Simulation summary

- La8Bi3Te4Se (R-3m): r2SCAN+rVV10 states at Fermi level with spin-orbit coupling 0.45 per eV per atom
- Cs2MnP4O12 (P21/c): r2SCAN+U calculated least direct gap 4.71 eV